tetragonal HfRhCuZn (#119) by LDA -> calculated bandgap 0.00 eV
trigonal Ca$_{2}$Au$_{6}$Sn (#164) by r2SCAN -> ħω_p (intraband, unscreened) 5.11 eV, smallest principal value of unscreened ħω_p 3.88 eV, lowest plasmon energy 9.56 eV, negative of the ratio of the real to the imaginary part of the permittivity at 633 nm 0.87, α$_{s}$ (opaque sample) 30 %, luminous transmittance T$_{lum}$ for a 10 nm thin film 28 %
Hf2NbC3 (P-3m1), (10-10) surface, 8.4 Å film by HSE06 (remark: doubtful: the average over energy may be far from the value at the Fermi level itself, and can even change the other way) -> DOS within ~0.2 eV of E$_{F}$ 0.199 states/eV per atom
La3HfAs4 (Cmmm) by r2SCAN+rVV10 -> lightness (L*) 67, CIELAB red-green coordinate a* -1, b* (CIELAB color) 0.00, CIELAB chroma C* 1
HfZr2MoC4 (R3m), (11-20) surface, 4.8 Å film by PBEsol -> surface energy σ 3.41 J m-2
trirutile MgTa$_{2}$O$_{6}$ (100) on orthorhombic GeSe (100) by r2SCAN+rVV10 -> W$_{sep}$ 0.29 J m-2, minimum distance across the interface d$_{min}$ 2.80 Å, dipole-induced potential shift at the interface -0.12 eV
MgPt2Zn (I4/mmm) by r2SCAN -> volume-normalized absorption cross section of a small nanosphere in water (400–700 nm) 20 μm²/μm³, volume-normalized absorption cross section of a small nanosphere in water (700–1350 nm) 5.8 μm²/μm³
tetragonal CuAl$_{3}$N$_{2}$S$_{2}$ (#115) by LAK (remark: doubtful) -> m$_{h}$* (harmonic average over directions) 1.749 m₀
cubic MgSc$_{2}$S$_{4}$ (#227), (111) surface plane, half a plane of Sc termination above Mg, from the bulk band edges by HSE06 -> surface electron affinity χ 3.27 eV
orthorhombic ScHOSe (#36) by rev-vdW-DF2 -> V/N 17.0 A^3/atom
monoclinic ordered YSn$_{0.5}$Ge$_{0.5}$ (#11) by r2SCAN -> ε″ (interband, 3 eV) 16, ε″ (interband, 5 eV) 9.6
monoclinic RbAc(HF$_{2}$)$_{2}$F$_{2}$ (#15) by r2SCAN -> m$_{e}$* 0.50 m₀